DFT results

glassy Hf-Si-O (cation ratio Hf:Si = 78:22) by r2SCAN meta-GGA (remark: a learned potential made the glass) → static dielectric constant 14.6
amorphous Hf64Al36 oxynitride with 48% N by r2SCAN meta-GGA (remark: a learned potential made the glass) → static dielectric constant 19.074
glassy SiMgCaOx (Si:Mg:Ca = 75:19:6) by r2SCAN meta-GGA (remark: a learned potential made the glass) → static dielectric constant 5.357
glassy Al-Si-O-N (cation ratio Al:Si = 65:35, N/(N+O) = 0.37) by r2SCAN meta-GGA (remark: a learned potential made the glass) → static dielectric constant 8.704
amorphous In12Te88 by r2SCAN meta-GGA (remark: a learned potential made the glass) → static dielectric constant 43.618
glassy In-Zn-Sn-O (cation ratio In:Zn:Sn = 67:21:12) by r2SCAN meta-GGA (remark: a learned potential made the glass) → static dielectric constant 15.6
glassy HfNbTiAlOx (Hf:Nb:Ti:Al = 52:22:15:11) by r2SCAN meta-GGA (remark: a learned potential made the glass) → static dielectric constant 20.144
glassy AlSiMgOx (Al:Si:Mg = 52:34:14) by r2SCAN meta-GGA (remark: a learned potential made the glass) → static dielectric constant 6.911
glassy AlLaTiOx (Al:La:Ti = 59:23:18) by r2SCAN meta-GGA (remark: a learned potential made the glass) → static dielectric constant 14.540
amorphous In56Al18Sn15Si11 oxide by r2SCAN meta-GGA (remark: a learned potential made the glass) → static dielectric constant 13.324
glassy HfAlZrOx (Hf:Al:Zr = 38:36:26) by r2SCAN meta-GGA (remark: a learned potential made the glass) → static dielectric constant 17.180
glassy AlNaPSiOx (Al:Na:P:Si = 54:25:11:10) by r2SCAN meta-GGA (remark: a learned potential made the glass) → static dielectric constant 7.087